{"compound": "tetragonal Ta₂CaRb₂O₇", "space_group": "I4/mmm, no. 139", "method": "DFT (r2SCAN)", "Rb 4p orbital occupancy per atom": 6.0, "occupied Rb 4p band centre relative to the VBM [eV]": -9.39, "Ta 5d orbital occupancy per atom": 2.4, "occupied Ta 5d band centre relative to the VBM [eV]": -3.74, "O 2p orbital occupancy per atom": 5.0, "occupied O 2p band centre relative to the VBM [eV]": -2.24}
{"compound": "Si₂N₂O(010) with a monoclinic MoO₂(100) overlayer, coincidence cell 3", "method": "r2SCAN+rVV10 with HSE06 band edges", "remark": "this method failed a lab check: a barrier's change between two metals on one substrate", "electron injection barrier [eV]": 4.68, "hole injection barrier [eV]": 1.97}
{"compound": "rhombohedral C₃H₉In", "method": "r2SCAN+rVV10", "hole effective mass in the ab plane [m_e]": 5.9, "c-axis hole effective mass [m_e]": 48}
{"compound": "hexagonal C40 TiSi₂", "system": "temperature: 600 K", "method": "DFT (r2SCAN)", "median phonon mean free path for heat conduction [nm]": 19, "κ-weighted median phonon speed [km s⁻¹]": 4.3, "median heat-carrier lifetime [ps]": 4.2}
{"compound": "SrMnO3", "space_group": "Pm-3m", "method": "r2SCAN+U", "maximum on-site magnetic moment [Bohr magnetons]": 2.51, "saturation magnetization [T]": 0.00, "energy advantage of parallel spin alignment over the best alternative arrangement [meV per magnetic atom]": -75, "experiment": "ordered moment = 2.6 μB (cubic, for Mn, 77 K)"}
{"compound": "monoclinic UMg₂Na₃Te₆", "space_group": "C2/m, no. 12", "method": "r2SCAN+rVV10", "remark": "without LO-TO splitting", "highest Γ-point phonon frequency [cm-1]": 206}
{"compound": "cubic PtMn₂Cr", "space_group": "Fm-3m, no. 225", "system": "lattice fixed to that of CrMn₂Co", "method": "LDA (VWN)", "remark": "doubtful", "net magnetic moment μ [μB per atom]": 1.29}
{"compound": "A15 AuTa₃", "space_group": "Pm-3n, no. 223", "system": "Zn_Au center, site fraction 1/8", "method": "HISS", "density of states within about 0.4 eV of the Fermi energy [states/eV per atom]": 0.729}
{"compound": "rhombohedral Mo₅Ta₃", "space_group": "R-3m, no. 166", "method": "DFT (r2SCAN)", "remark": "metallic, and in good metals electrons carry most of the heat", "Pugh ratio (K/G)": 2.49, "compressional wave velocity [km s⁻¹]": 5.44, "transverse sound velocity [km s⁻¹]": 2.78, "average acoustic velocity [km s⁻¹]": 3.12, "T_Debye [K]": 365, "lower limit of lattice thermal conductivity [W/(m K)]": 0.95}
{"compound": "LaAg2Al2", "space_group": "P4/nmm", "system": "(100) surface, 13.2 Å film", "method": "HSEsol", "calculated energy band gap [eV]": 0.00}
{"compound": "Mo5Al", "space_group": "C2/m", "method": "DFT (r2SCAN)", "(ρλ)_max (worst transport axis) [×10⁻¹⁶ Ω m²]": 16.6}
{"compound": "monoclinic Al₂Sr₃As₄", "space_group": "C2/c, no. 15", "method": "r2SCAN+rVV10", "mean onsite force constant of the strontium atoms [N/m]": 70, "mean onsite force constant of the aluminum atoms [N/m]": 135, "mean onsite force constant of the arsenic atoms [N/m]": 117}
{"compound": "hexagonal Bi₂CrZr₃Hf₃", "space_group": "P-62m, no. 189", "method": "DFT (r2SCAN)", "ΔEf [eV atom⁻¹]": -0.25}
{"compound": "tetragonal Sn₄Pt₃MnBa₂", "space_group": "P-4m2, no. 115", "method": "DFT (r2SCAN)", "abs(CQ) for Mn [MHz]": 5.32, "highest nuclear quadrupole resonance frequency of manganese [MHz]": 1.59}
{"compound": "monoclinic Au₃K₂CsC₆", "space_group": "C2/m, no. 12", "method": "DFT (r2SCAN)", "hole effective mass (harmonic mean over directions) [m_e]": 0.709}
{"compound": "CoCuAl5", "space_group": "R3m", "system": "(11-20) surface, 4.2 Å film", "method": "DFT (PBEsol)", "specific surface energy [J/m^2]": 1.45}
{"compound": "tetragonal CuLa₂LiO₂S₂", "space_group": "P-4m2, no. 115", "method": "hybrid DFT (HSE06)", "calculated energy band gap [eV]": 3.33}
{"compound": "tetragonal Cu₂Te₂O₅Cl₂(001) surface", "space_group": "P-4, no. 81", "system": "Cu₂O₂-terminated, with 2 Cl beneath, from the bulk band edges", "method": "DFT (r2SCAN)", "CBM depth below vacuum [eV]": 5.59}
{"compound": "rhombohedral BiTlTe₂", "space_group": "R-3m, no. 166", "system": "n-type carriers", "method": "r2SCAN with spin–orbit coupling", "remark": "The undoped crystal's own electrons and holes change the coefficient by 10 μV/K or more up to 10¹⁹ per cm³ at 300 K, up to 10¹⁹ at 600 K and up to 10²⁰ at 900 K, and the second set's often at heavier doping and lower temperature too. Those values hang on the gap, and on giving electrons and holes the same relaxation time. r2SCAN usually makes a gap too narrow. HSE06 gives these bands a gap of 0.05 eV", "peak thermoelectric power factor per relaxation time at 300 K for a thermopower magnitude of 100 μV/K or more [×10¹⁰ W/(m K² s)]": 8.0, "peak thermoelectric power factor per relaxation time at 900 K for a thermopower magnitude of 100 μV/K or more [×10¹⁰ W/(m K² s)]": 59}
{"compound": "monoclinic Sc₄AsS₄", "space_group": "C2/m, no. 12", "method": "PET-OMAD-S (machine-learned potential)", "mean atomic volume [Å3/atom]": 19.7}
{"compound": "Sc2GeTe4", "space_group": "C2/m", "system": "Ge vacancy", "method": "hybrid DFT (HSE06)", "trap level Et − Ev (0/1-) [eV]": 0.00, "trap depth Ec − Et (0/1-) [eV]": 0.80, "trap level Et − Ev (1-/2-) [eV]": 0.02, "trap depth Ec − Et (1-/2-) [eV]": 0.78}
{"compound": "tetragonal Pd₂La₂O₅", "space_group": "P4₂/m, no. 84", "system": "Cl_O center, 8k site at (0.2, 0.59, 0.24)", "method": "r2SCAN with HSE06 band edges", "unpaired electron count at charge +1": 0.00, "unpaired electron count at charge 0": 1, "unpaired electron count at charge -1": 2}
{"compound": "Zr4SnTe10", "space_group": "C2/m", "method": "rev-vdW-DF2", "density of states within about 0.4 eV of the Fermi energy [states/eV per atom]": 0.375}
{"compound": "rhombohedral IrBa₂Si", "space_group": "R3m, no. 160", "method": "r2SCAN+rVV10", "N_5d(EF) of Ba in states/(eV·Ba atom)": 0.79, "N_5d(EF) of Ir in states/(eV·Ir atom)": 0.65, "N_3p(EF) of Si in states/(eV·Si atom)": 0.49}